Calculated properties

We ran DFT (r2SCAN) on NASICON-type Zr$_2$Na$_4$Ge$_3$O$_{12}$ and found that its dimensionless Fröhlich coupling strength for electrons is 2.65, its e⁻ polaron binding energy is 169 meV, its electron polaron mass is 0.84 m_e, its hole Fröhlich coupling constant is 6.20 and its effective LO phonon energy ħω_LO is 61 meV. When BiLa$_3$O$_4$Se$_3$ (space group Amm2, #38) is calculated with DFT (r2SCAN), the dimensionless Fröhlich coupling strength for electrons is 1.95, the e⁻ polaron binding energy is 59 meV, the electron polaron mass is 0.51 m_e, the hole Fröhlich coupling constant is 2.85, the stabilisation energy of the hole polaron is 83 meV and the h⁺ polaron eff. mass is 2.3 m_e. When CsH3P2O6 (space group P-1) is calculated with DFT (r2SCAN), the dimensionless Fröhlich coupling strength for electrons is 5.87 and the effective LO phonon energy ħω_LO is 63 meV. When NaSmSe$_2$ (sodium samarium selenide) (space group R$\bar{3}$m, #166) is calculated with r2SCAN+rVV10 and r2SCAN, the dimensionless Fröhlich coupling strength for electrons is 1.74, the e⁻ polaron binding energy is 47 meV, the electron polaron mass is 0.69 m_e and the effective LO phonon energy ħω_LO is 27 meV.